Q: What does HSE06@PBE give for rhombohedral AlBN<sub>2</sub> [R3m, No. 160] (under biaxial strain of +1.6% in the (0001) plane)?
A: The calculated electronic band gap is 4.53 eV.